Calculated properties

1. V3Ca2O8 (C2/m), +0.75% equibiaxial strain in (001): HSE06 longest distance from Ca to its first shell of neighbours 2.441 Å, strain normal to the (001) plane -0.689 %
2. AuPtHf2 (P2_1/m): LDA density of states within about 0.2 eV of the Fermi level 0.647 states/eV per atom
3. Ag7Y2O2Br7Cl2 (I4/mmm): r2SCAN volume 22.6 Å³/atom
4. CoBaNaH6 (F-43m), [110]–[001] shear strain: +2.25%: LC-ωPBE calculated band gap 9.66 eV
5. Rb2NiP2 (Cmcm): r2SCAN+rVV10 electron mass (along a) 0.66 m_e, electron mass (along c) 1.4 m_e, electron mass (along b) 2.0 m_e
6. PtAg2Br4 (Cmce): r2SCAN+rVV10 volume 26.1 Å³/atom
7. (131)-oriented titanium(III) sulfide surface (C2/m), top layer Ti2S3, then Ti2S3: r2SCAN tensile surface stress averaged over directions 1.0 N/m
8. Na3TlO2 (Pnma): r2SCAN rms displacement along one axis at 0 K (Na) 0.066 Å, rms displacement along one axis at 0 K (Tl) 0.035 Å, rms displacement along one axis at 0 K (O) 0.064 Å
9. Pd2Zn5 (C2/c): r2SCAN colour CIELAB (L*) 85, colour CIELAB (a*) 3, colour CIELAB (b*) 16, colour CIELAB (C*) 16
10. In0.25Al0.75Sb/InAs0.9375P0.0625 interface, strained to AlSb (001): HSE06 with spin–orbit coupling electron barrier from the first layer into the second -1.441 eV, hole barrier from the first layer into the second 0.306 eV, calculated first layer's gap 1.350 eV, calculated second layer's gap 0.215 eV
11. Ta3C2S2 (R-3m): vdW-DF3-opt2 volume 14.2 Å³/atom
12. (001)-oriented SnCuAgTe3 surface (P2_1/m), top layer CuTe, then CuTe: r2SCAN+rVV10 work function 5.08 eV
13. tetragonal copper aluminum diselenide (110)/cubic copper tantalum sulfide (110): r2SCAN+rVV10 work of separation 0.733 J/m², shortest distance across 2.28 Å, interface dipole 0.429 eV
14. BaCu2CoSe4 (Ama2): r2SCAN mean Bader charge (Ba) 1.48 e, mean Bader charge (Cu) 0.44 e, mean Bader charge (Co) 0.72 e, mean Bader charge (Se) -0.77 e
15. RhSiTe (P2_1/c): HSE06 with spin–orbit coupling undoped conductivity over relaxation time (best conducting, 600 K) 0.0012 ×10¹⁸ per Ω m s, undoped conductivity over relaxation time (best conducting, 900 K) 0.055 ×10¹⁸ per Ω m s, undoped conductivity over relaxation time (second, 600 K) 0.00098 ×10¹⁸ per Ω m s, undoped conductivity over relaxation time (second, 900 K) 0.047 ×10¹⁸ per Ω m s, undoped conductivity over relaxation time (third, 600 K) 0.00065 ×10¹⁸ per Ω m s, undoped conductivity over relaxation time (third, 900 K) 0.032 ×10¹⁸ per Ω m s
16. NiFe2Ti3P6O24 (P1): r2SCAN+U shifted to the HSE06 gap refractive index at 589 nm (at 59° from b) 1.91, refractive index at 589 nm (at 50° from c) 1.91, refractive index at 589 nm (at 33° from a) 1.97
17. ScIn2Se4 (R-3m), sheet, 1 layer: r2SCAN+D3(BJ) cleavage energy 0.29 J/m2
18. Al13Li12O26 (P-1), point defect v_O×, O-rich growth conditions: r2SCAN formation energy 0.21 eV
19. InBa6N (C2/m): r2SCAN+rVV10 site moments (In) -0.29 μB
20. Al2SSe2 (Cm): r2SCAN density 3.358 g/cm³, mean distance to the nearest neighbour 2.327 Å, lattice constant a 12.73 Å, lattice constant b 3.774 Å, lattice constant c 5.540 Å, β of the conventional cell 115.0 °
21. ScTlSe2 (R-3m): r2SCAN+rVV10 shear modulus 29.8 GPa, Young's modulus 74.9 GPa, Poisson ratio 0.25, density 6.59 g/cm³, hydrostatic bulk modulus 50.9 GPa, universal anisotropy index 0.69
22. Th2COTe (I-4m2), (001) surface: r2SCAN+rVV10 surface energy 0.89 J/m2
23. SrRu2B2 (I4/mmm): r2SCAN resistivity times mean free path along worst axis 98.8 ×10⁻¹⁶ Ω m²
24. Hf4Si2CN (P-3m1): HSE06 formation energy -0.99 eV/atom
25. Ti3HfSb2As2 (P3m1): r2SCAN mean Bader charge (Hf) 1.59 e, mean Bader charge (Ti) 1.37 e, mean Bader charge (Sb) -1.18 e, mean Bader charge (As) -1.67 e
26. U2Pb3Se8 (C2/m): r2SCAN+rVV10 electrons per atom (filled shells, Se 4p) 4.4, band centre from the valence band top (filled shells, Se 4p) -2.00 eV
27. Ga6FeSi2 (P-62m): r2SCAN+DMFT at 600 K with a fixed double counting, paramagnetic paramagnet's gap by DMFT 0.0 eV, mass enhancement by DMFT 1.38
28. RhSbP (P2_1/c): r2SCAN with spin–orbit coupling (remark: The undoped crystal's own electrons and holes change the coefficient by 10 μV/K or more up to 10¹⁸ per cm³ at 600 K and up to 10¹⁹ at 900 K, and the second set's often at heavier doping and lower temperature too. Those values hang on the gap, and on giving electrons and holes the same relaxation time. r2SCAN usually makes a gap too narrow. HSE06 gives these bands a gap of 0.71 eV) undoped conductivity over relaxation time (third, 300 K) 0.00011 ×10¹⁸ per Ω m s, undoped conductivity over relaxation time (third, 600 K) 0.052 ×10¹⁸ per Ω m s, undoped conductivity over relaxation time (third, 900 K) 0.61 ×10¹⁸ per Ω m s
29. delafossite copper aluminum oxide (R-3m), ε_[0001] = +1%, uniaxial: LAK mean electron effective mass 0.69 m_e
30. Mg3NF3 (Pm-3m): r2SCAN isochoric specific heat at 298 K 0.963 J/(g K)
31. Al2ZnW (I-4m2): PET-OMat-S (machine-learned potential) lowest optical phonon at the zone centre (negative if imaginary) 134.1 cm⁻¹
32. Pa3B2C4 (Immm): r2SCAN resistivity times mean free path along worst axis 40.3 ×10⁻¹⁶ Ω m²